Calculated properties

| Crystal | Symmetry | Functional | Lowest optical phonon frequency at Γ (imaginary shown as negative) [1/cm] | Mean linear expansion coefficient α at 300 K [×10⁻⁶ K⁻¹] | Average Grüneisen parameter at 300 K | Constant-pressure heat capacity at 300 K [J/(mol K)] | Entropy S at T = 298.15 K [J/(mol K)] |
|---|---|---|---|---|---|---|---|
| B19 MoIr | Pmma | DFT-PBEsol | 108.7 | 5.847 | 2.189 | 48.52 | 63.58 |